Cr2O3F (#74) | r2SCAN+U | total magnetic moment per atom 0.83 Bohr magnetons per atom
Na3Li3MgI8 (#166) | r2SCAN+rVV10 | volume 31.0 Å³ per atom
Sc4ZrCd5 (#123) | TM (remark: doubtful: the cell isn't fully relaxed) | volume 21.4 Å³ per atom
ordered Mg0.75Cd0.25Te (#215), Ni_Mg center, in the growth that favours it most | r2SCAN+rVV10 with HSE06 band edges | formation energy ΔEf with the Fermi level at the center of the bandgap 0.97 eV
EuInN (P4/nmm) | DFT (r2SCAN) | plasma frequency ωp 4.35 eV | vF,rms 4.35 ×10⁵ m/s | ρ0 × λ 18.0 ×10⁻¹⁶ Ω m² | min. plasma freq. 2.01 eV | largest principal plasma frequency 5.14 eV | resistivity × MFP along the best axis 13.9 ×10⁻¹⁶ Ω m²
Fr2IrF6 (#139) | DFT (r2SCAN) | energy above hull (E_hull) 0.0 meV atom⁻¹ | ρ 6.34 g/cm^3 | ΔEf with SOC -2.427 eV per atom
YBiO4 (#14) | DFT (r2SCAN) | vibrational frequency with the highest IR intensity 401 1/cm | integrated molar absorption coefficient of the strongest IR band 693 km/mol | combined IR intensity of all vibrational modes 4951 km/mol | largest ωLO among the polar modes 678 1/cm
Sr2Ni3PtSn4 (#115) | DFT (r2SCAN) | tin 5p occupation number per atom 3.1 | tin 5p band centre (filled states only, Fermi level at zero) -2.89 eV
Ag6TeSe6 (#166) | WC | electronic DOS in a window of about ±0.4 eV centered on the Fermi energy 0.463 states/eV per atom
Mg7Au2Sn (#139) | DFT (r2SCAN) | reflectivity (450 nm) 73 % | reflectivity (550 nm) 70 % | reflectivity (633 nm) 60 % | reflectivity (650 nm) 60 %
Cu2InAlSe3S (#1), at 300 K | DFT (r2SCAN) | heat-carrier mean free path (median) 170 nm | median group velocity of heat-carrying phonons 2.4 km/s | thermal-conductivity-weighted median phonon lifetime 69 ps
Hf6SnSb (#200) | DFT (r2SCAN) (remark: metallic, and in good metals electrons carry most of the heat) | ratio of bulk modulus to shear modulus 3.16 | longitudinal sound velocity 3.63 km/s | shear sound velocity 1.71 km/s | average acoustic velocity 1.93 km/s | Debye temp. 206 K | minimum lattice thermal conductivity κ_min 0.51 W/m-K